Calculated properties

formula	space group	method	remark	result
YGaO3	R-3c	SCAN+rVV10	-	volume of the unit cell (hexagonal axes, Z = 6) 327.0 Å³; volume per atom 10.90 Å³
Ge3Si	C2/m	Tersoff (force field)	-	volume of the unit cell 351.0 Å³; number of atoms in the cell 16
HfCoSi	Pnma	r2SCAN	-	volume of the unit cell 171.6 Å³; number of formula units Z 4; volume per atom 14.30 Å³
LiMnAs	P4/nmm	r2SCAN	-	volume of the unit cell (6 atoms) 95.94 Å³
InAl3N4	I-42m	r2SCAN	-	volume of the unit cell 184.5 Å³; number of formula units Z 2
Ag3TeS3F	R3m	SevenNet-0 (machine-learned potential)	doubtful: it relaxed to a cell whose proportions differ from the given one's by over 8%	volume of the unit cell (hexagonal axes, 24 atoms) 571.4 Å³
YNiIn2	Cmcm	AM05	-	volume of the unit cell 320.2 Å³; number of formula units Z 4
Bi2TeO6	Aea2	PBEsol	-	volume of the unit cell (36 atoms) 487.0 Å³; volume per atom 13.53 Å³
TlRbLi2Te2	P4mm	LDA	-	volume of the unit cell 168.8 Å³; number of atoms in the cell 6
PS	C2/m	HSE06+D3(BJ)	-	volume of the unit cell 168.1 Å³; number of formula units Z 4
HfCuPd3Zn	R3m	PBEsol	-	volume of the unit cell (hexagonal axes, 18 atoms) 275.7 Å³
LiAu(IO3)4	P-1	r2SCAN	-	volume of the unit cell (Z = 1) 274.3 Å³
TiV2NbO8	Pm	PET-OMat-S (machine-learned potential)	-	volume of the unit cell (12 atoms) 215.1 Å³
C14 ScMn2	P6_3/mmc	PET-OMATPES (a learned potential that was trained on r2SCAN), at its own relaxed structure and not DFT's	-	volume of the unit cell (12 atoms) 201.2 Å³
Li2BaGeTe4	I-42m	r2SCAN	-	volume of the unit cell 519.5 Å³; number of formula units Z 2
LaInAlSn	Pmmm	PBEsol	-	volume of the unit cell (Z = 1) 98.66 Å³; volume per atom 24.66 Å³